compound, symmetry, theory, result
Zr3WSi2, Fmm2, PBEsol, conventional cell volume 416.8 Å³; number of atoms in the cell 24; volume per atom 17.37 Å³
Mg4CdHgZn2Se8, Pm, r²SCAN, conventional cell volume 416.9 Å³; number of formula units Z 1; volume per atom 26.06 Å³
Sr7NiRh8Te8O48, P1, r²SCAN, conventional cell volume (Z = 1) 1007 Å³; volume per atom 13.98 Å³
In4Al4PNAs6, I-42m, PET-OMat-S+D3(BJ) (machine-learned potential), conventional cell volume 747.2 Å³; number of formula units Z 2
GdAu2In, Fm-3m, PBE, conventional cell volume 352.2 Å³; number of formula units Z 4; volume per atom 22.01 Å³
Ca2Pd5PtAl4, Cmmm, HSEsol, conventional cell volume 416.2 Å³; number of formula units Z 2
TmMoO4, C2/c, r²SCAN, conventional cell volume (Z = 4) 281.5 Å³
Mg6Ga2N, Fm-3m, r²SCAN, conventional cell volume 630.9 Å³; number of atoms in the cell 36
sodium metaphosphate, P21/c, r²SCAN, conventional cell volume (Z = 4) 268.0 Å³
Pb2Sn2S3Te, Pmm2, BEEF-vdW, conventional cell volume (8 atoms) 236.1 Å³; volume per atom 29.51 Å³
Mg3HgS2Se2, R3m, r2SCAN+D3(BJ), conventional cell volume (hexagonal axes) 596.8 Å³; number of formula units Z 3
ZrRu5Si4, P4/mmm, r²SCAN, conventional cell volume 133.2 Å³; number of atoms in the cell 10
Hf2Nb2C3, C2/m, PET-OMat-S (machine-learned potential), conventional cell volume 189.8 Å³; number of atoms in the cell 14
MnCoPt, P3m1, PBE, conventional cell volume (Z = 1) 40.55 Å³
NaFeO3, Fd-3m, r2SCAN+U, conventional cell volume (80 atoms) 903.2 Å³
AuTe2I, Pmma, PET-MAD-S 1.6 (machine-learned potential), conventional cell volume (8 atoms) 254.6 Å³
cubic zirconium(IV) nitride, -, PET-MAD-S 1.6 (machine-learned potential), conventional cell volume (Z = 4) 313.2 Å³
Pt3Zn5, Pmm2, PBE, conventional cell volume 118.6 Å³; number of atoms in the cell 8
LaCoIr, Imma, vdW-DF-cx, conventional cell volume (Z = 4) 205.0 Å³; volume per atom 17.09 Å³
SrMgAg2Zn2, P-3m1, PBEsol, conventional cell volume (Z = 1) 126.0 Å³
HfTiS4, P21/m, r²SCAN, conventional cell volume 228.0 Å³; number of formula units Z 2
tetragonal lanthanum oxyfluoride, P4/nmm, SevenNet-0 (machine-learned potential), conventional cell volume (6 atoms) 98.52 Å³
Pd8PtTe2, C2/m, r²SCAN, conventional cell volume 367.8 Å³; number of formula units Z 2
Zn2TiSnO6, R3, PBEsol, conventional cell volume (hexagonal axes) 322.4 Å³; number of atoms in the cell 30